Calculations on the (001) surface plane of Tb4Fe3B6 [C2/m] (2 Tb termination above Fe) with DFT-r2SCAN yield a work function of 3.41 eV.
With DFT-r2SCAN, we obtain for Sr8V8O23 [I4/mmm] a density of 5.34 g/cm³, an energy above competing phases of 1 meV/atom, a cohesive energy of 6.00 eV/atom and a states at Fermi level of 0.14 per eV per atom.
With BEEF-vdW, we obtain for Ti4Ru [R-3m] a density of states within about 0.2 eV of the Fermi level of 1.087 states/eV per atom.
Calculations on K2SrCdI6 [R3] with r²SCAN+rVV10 yield an energy above hull of 55 meV/atom, a cohesive energy of 2.81 eV/atom, a density of 4.02 g/cm³ and a formation energy with spin-orbit coupling of -1.409 eV/atom.